Task: estimate the r2SCAN result for a neutral N vacancy (V$_{N}$) in LaNi$_{2}$AsN (Cmcm) (N-rich).
Answer: defect formation enthalpy ΔH$_{f}$ 1.00 eV

Q: What does r²SCAN+rVV10 shifted to the HSE06 gap give for Ca$_{2}$AsCl (C2/c)?
A: The theoretical E$_{onset}$ − E$_{g}$ is 0.27 eV, the photon energy at which the direct absorption coefficient reaches 10 μm⁻¹ is 2.69 eV, the α$_{dir}$(589 nm) is 0.00 per μm and the photovoltaic efficiency limit of a 0.5 μm film from direct optical transitions is 14.1 %.

Q: What does r²SCAN+rVV10 give for C$_{30}$H$_{34}$N$_{8}$O$_{8}$ (P$\bar{1}$)?
A: The shortest H–O distance is 0.98 Å, the shortest H–N distance is 1.04 Å, the shortest C–H distance is 1.08 Å, the shortest C–O distance is 1.23 Å, the shortest C–N distance is 1.29 Å and the first-neighbor distance r(C–C) is 1.38 Å.

Task: estimate the r2SCAN result for M′-type neodymium tantalate (at 300 kelvin).
Answer: a-axis lattice thermal conductivity 7.6 W/m-K, lattice contribution to the b-axis thermal conductivity 5.8 W/m-K and κ$_{L}$,c 7.8 W/m-K